Simulation summary

r2SCAN+U predicts that LiV2O2F in P-3m1 has a net magnetic moment of 0.00 μB per formula unit.
HSE06 hybrid DFT gives Rb2MnF4 in I4/mmm a magnetic moment of 0.00 μB per formula unit.